Q: What does HSE06 hybrid DFT give for L12 Rh$_3$Ta?
A: The unit-cell volume (Z = 1) is 57.00 Å³ and the volume per atom is 14.25 Å³.

Q: What does DFT (PBEsol) give for ZnY2GeN4 [Fmm2]?
A: The conventional cell volume is 465.0 Å³ and the number of formula units Z is 4.

Q: What does r2SCAN meta-GGA give for orthorhombic CdMgO$_4$Pd [Imma]?
A: The unit-cell volume is 336.0 Å³ and the number of formula units Z is 4.

Task: estimate the AM05 result for Cu2InAl3 [Fmm2].
Answer: volume of the conventional unit cell 376.3 Å³, number of formula units Z 4 and volume per atom 15.68 Å³

Q: What does r²SCAN+U give for triclinic Mo$_2$O$_{12}$P$_3$ [P1]?
A: The volume of the unit cell (34 atoms) is 476.3 Å³.

Q: What does PBE+D3 give for antifluorite Na$_2$O?
A: The unit cell volume is 167.2 Å³ and the number of formula units Z is 4.

Q: What does DFT (PBEsol) give for cubic CSn [Fm$\bar{3}$m]?
A: The cell volume is 106.8 Å³ and the number of atoms in the cell is 8.

Task: estimate the SevenNet-0 (machine-learned potential) result for cubic AlCs$_2$F$_6$Na [Fm$\bar{3}$m].
Answer: unit cell volume (40 atoms) 669.2 Å³ and volume per atom 16.73 Å³

Q: What does GFN1-xTB (tight binding) give for InGa2N3 [P3m1]?
A: The volume of the conventional unit cell (Z = 2) is 170.5 Å³.

Task: estimate the SCAN+rVV10 result for monoclinic Ba$_2$O$_6$SrW [C2/m].
Answer: unit cell volume (Z = 2) 314.1 Å³ and volume per atom 15.71 Å³

Q: What does r2SCAN meta-GGA give for monoclinic CdPbRb$_4$SnZn [Cm]?
A: The cell volume V (16 atoms) is 657.5 Å³.

Task: estimate the CHGNet 0.3.0 (machine-learned potential) result for cubic Nb$_3$Sb [Pm$\bar{3}$n].
Answer: volume of the unit cell (8 atoms) 151.1 Å³ and volume per atom 18.89 Å³

Q: What does PET-OMAD-S (machine-learned potential) give for In2GaN2As [Imm2]?
A: The unit-cell volume is 210.1 Å³ and the number of atoms in the cell is 12.

Task: estimate the DFT-LDA result for zinc-blende AsGa [F$\bar{4}$3m].
Answer: cell volume V (8 atoms) 175.7 Å³

Task: estimate the MACE-MPA-0 (machine-learned potential) result for rhombohedral AlNi [R$\bar{3}$m].
Answer: volume of the unit cell (hexagonal axes) 72.01 Å³, number of atoms in the cell 6 and volume per atom 12.00 Å³

Task: estimate the revTPSS result for tetragonal ordered Sr$_{0.5}$Ca$_{0.5}$O [I4$_1$/amd].
Answer: cell volume (16 atoms) 251.3 Å³ and volume per atom 15.71 Å³